PBEsol+DMFT predicts that orthorhombic TiW (Imma) has a Sommerfeld coefficient γ of 5.430 mJ/(mol K²).

PBEsol+DMFT predicts that ZrNb2MoS8 (P3m1) has a Sommerfeld coefficient γ of 16.15 mJ/(mol K²).

PBEsol+DMFT predicts that Mg₂Ni₃Si Laves phase (uniaxial strain ε = -2% along [0001]) has a Sommerfeld coefficient γ of 6.360 mJ/(mol K²).

PBEsol+DMFT gives cubic Co₇Pt (Fm3̄m) ((001) plane strained biaxially by +1%) a Sommerfeld coefficient γ of 115.84 mJ/(mol K²).

r2SCAN+rVV10 gives Al₂₃.₆Hf₁₈.₅O₂₉N₂₉ glass (remark: a learned potential made the glass) a vibrational entropy S_vib at 300 K of 2.00 k_B per atom and a zero-point energy of 80.8 meV atom⁻¹.

PBEsol+DMFT predicts that monoclinic Sc₂VC₂ (C2/c) has a Sommerfeld coefficient γ of 6.570 mJ/(mol K²).

PBEsol+DMFT gives rhombohedral CaRhCl₆ (R3̄) (+1.12% [0001]/[112̄0] shear strain) a Sommerfeld coefficient γ of 30.672 mJ/(mol K²).

r2SCAN meta-GGA gives tetragonal Pt₉CuIn₂ (P4/mmm) a distance to the convex hull of 23 meV atom⁻¹, a cohesive energy of 5.30 eV per atom, a D(EF) of 0.96 per eV per atom, an unrenormalized Sommerfeld coefficient γ0 of 27.0 mJ/(mol K²), a D_calc of 18.17 g/cm^3 and a formation energy per atom including spin-orbit coupling of -0.286 eV per atom.

PBEsol+DMFT gives CoAg3Zn4 (P4/mmm) a Sommerfeld coefficient γ of 7.248 mJ/(mol K²).

r2SCAN+rVV10 gives orthorhombic LaInTe₂ (Amm2) a lattice vibrational entropy at 50 K of 33.6 J/(mol K), a lattice vibrational entropy at 100 K of 83.2 J/(mol K), a lattice vibrational entropy at 200 K of 146.4 J/(mol K), a lattice vibrational entropy at 298 K of 185.2 J/(mol K), a lattice vibrational entropy at 600 K of 254.0 J/(mol K) and a lattice vibrational entropy at 1000 K of 304.8 J/(mol K).

PBEsol+DMFT at 600 K with a fixed double counting gives tetragonal HfTi₃As₂ (I4mm) a magnetic-ion character at the poorer band edge in DMFT, set to 0 if gapless or if a wide band determines the gap of 0.00 % and an electronic heat capacity coefficient by DMFT of 10.02 mJ/(mol K²).

r2SCAN meta-GGA gives tetragonal Sc₃Au₄Zn (P4/mmm) a distance to the convex hull of 67 meV atom⁻¹, a cohesive energy of 4.13 eV per atom, a D(EF) of 0.46 per eV per atom, an unrenormalized Sommerfeld coefficient γ0 of 8.72 mJ/(mol K²), a D_calc of 11.13 g/cm^3 and a formation energy per atom including spin-orbit coupling of -0.750 eV per atom.